{"compound": "Rh2SnZr2", "space_group": "P4/mbm, No. 127", "method": "r2SCAN", "remark": "metallic, and in good metals electrons carry most of the heat", "Pugh's ratio B/G": 3.06, "longitudinal elastic wave velocity (v_l) [km/s]": 5.01, "transverse elastic wave velocity v_t [km/s]": 2.39, "Debye velocity [km/s]": 2.69, "Debye temperature θ_D [K]": 302, "minimum lattice thermal conductivity κ_min [W m⁻¹ K⁻¹]": 0.77}
{"compound": "AlCo2Hf2", "space_group": "Immm, No. 71", "method": "r2SCAN", "average QTAIM charge of Hf [e]": 1.39, "average QTAIM charge of Co [e]": -2.04, "average QTAIM charge of Al [e]": 1.31}
{"compound": "CdI2", "system": "Zn at the Cd position in a sheet, 1/16 substitution", "method": "HISS", "theoretical maximum gap around the Fermi energy [eV]": 3.833, "theoretical E_gap (HOMO-LUMO) [eV]": 3.833}
{"compound": "BaCaNbO6Ta", "space_group": "F-43m, No. 216", "system": "with the lattice vectors of BaSrTaNbO6", "method": "SCAN+rVV10", "density of states N(E) averaged over approximately E_F ± 0.2 eV [states/eV per atom]": 0.262}